When Pd₃Cu₂In in Cmmm is calculated with DFT (r2SCAN), the electrons per atom (filled shells, In 5p) is 2.1 and the band centre from the Fermi level (filled shells, In 5p) is -3.95 eV.